Calculated properties

| Formula | Space group | Case | Theory | Remark | Result |
|---|---|---|---|---|---|
| BiMg2O4 | C2/m | - | DFT (r2SCAN) | - | shear modulus 56 GPa; E-modulus 145 GPa |
| Ru3Sn4Sb3 | Im-3m | (211) surface | DFT (r2SCAN) | - | E_vac − E_F 4.5 eV |
| cuprite Cu2O | - | pair made of O-site Cl and O-site Cl | hybrid DFT (HSE06) | - | complex binding energy (positive if bound) for Cl_O^+1 + Cl_O^+1 → (Cl_O–Cl_O)^+2 -0.11 eV; complex binding energy (positive if bound) for Cl_O^0 + Cl_O^+1 → (Cl_O–Cl_O)^+1 0.80 eV |
| tetragonal AgGa3P2Te2 | P-4m2, No. 115 | - | r2SCAN+rVV10 | - | total magnetic moment per atom 0.0 μB/atom |
| CuMg6ZnO8 | P4/mmm | - | DFT (r2SCAN) | has imaginary modes; may be too low, without LO-TO splitting | ω_max 638 1/cm |
| trigonal Co8Mg3Nb | P3m1, No. 156 | - | DFT (r2SCAN) | - | enthalpy of formation 0.0 eV atom⁻¹ |
| orthorhombic CCe2ClN3 (201) surface | Cmmm, No. 65 | - | RPBE | - | E_ads(O) from RPBE 0.895 eV |
| trigonal GaIrO6Y | P-31c, No. 163 | for T = 600 K | DFT (r2SCAN) | - | intragranular κ_lat along the a axis (grain size 100 nm) 3.0 W/(m·K); phonon thermal conductivity in the b direction inside one 100 nm grain 3.0 W/(m·K); lattice thermal conductivity κ_L of an individual 100 nm crystallite along the c axis 2.4 W/(m·K) |
| film of NaCl-type protactinium nitride (111) on cubic strontium sulfide (100) | - | - | r2SCAN+rVV10 | - | minimum interfacial distance 2.99 Å; interface dipole barrier 1.49 eV |
| amorphous Ga26Te65Se9 (at.%) | - | - | r2SCAN with HSE06's shift | a learned potential made the glass; this method failed a lab check: Tauc gap, between like materials | calculated band gap energy by the Tauc method 0.780 eV |
| cubic N4TaTi3 | Pm-3m, No. 221 | - | DFT (r2SCAN) | - | mean Ti Bader volume 7.9 Å^3; mean Ta Bader volume 10.3 Å^3; mean N Bader volume 11.1 Å^3 |
| cubic Co2HfZn | Fm-3m, No. 225 | - | DFT (r2SCAN) | - | density of electronic states at ε_F 0.43 per eV per atom |
| Rb3AcPu2O9 | C2 | - | r2SCAN+U | - | total magnetic moment per atom 0.0 μB/atom |
| orthorhombic Cl5Cs2ISn2 | Amm2, No. 38 | (001)-plane biaxial strain: +1% | DFT-PBEsol | - | V/N 36 Å³ per atom |
| orthorhombic Ba2CuP2 | Cmc2_1, No. 36 | shear strain of +1.5% between the [100] and [001] directions | hybrid DFT (HSE06) | doubtful: the run may have ended in a false, metastable or unconverged electronic or spin state | mean density of states in a window of roughly ±0.2 eV centred on E_F 0.407 states/eV per atom |
| amorphous (SnO2)0.71(ZrO2)0.29 | - | - | r2SCAN with HSE06's shift | a learned potential made the glass | calculated band gap energy by the Tauc method 3.327 eV; index of refraction at 633 nm 2.079 |
| triclinic C17H13N3O6 | P-1, No. 2 | - | r2SCAN+rVV10 | - | E above hull 472 meV/atom; E_coh per atom 5.01 eV atom⁻¹; density 1.56 g/cc |
| cubic H6NaRuY | F-43m, No. 216 | -2.4% biaxial strain parallel to (111), zero out-of-plane strain | hybrid DFT (HSE06) | - | calculated band gap 4.0 eV |
| Rb2CdSnTe4 | I-42m | - | r2SCAN+rVV10 | - | calculated band gap 1.1 eV |
| monoclinic FeO6WZn2 | P2_1/c, No. 14 | - | r2SCAN+U | - | average electron effective mass 1.70 m0 |
| monoclinic B2Dy5F9O6 | C2/c, No. 15 | - | DFT (r2SCAN) | - | mean Dy Bader volume 12.5 Å^3; mean B Bader volume 1.3 Å^3; mean O Bader volume 12.2 Å^3; mean F Bader volume 12.4 Å^3 |
| film of CuAl2-type iron distannide (101) on hexagonal beryllium (10-11) | - | - | r2SCAN+rVV10 | - | W_sep 1.78 J/m²; minimum interfacial distance 2.28 Å; contact potential difference -0.873 eV |
| monoclinic O6RhRuSr2 | C2/m, No. 12 | - | DFT (r2SCAN) | - | Weiss temperature θ_W -56 K |
| La4PTeS2 | P2/m | - | r2SCAN+rVV10 | - | optical reflectivity R at 450 nm 22 %; optical reflectivity R at 550 nm 15 %; optical reflectivity R at 633 nm 10 %; optical reflectivity R at 650 nm 13 % |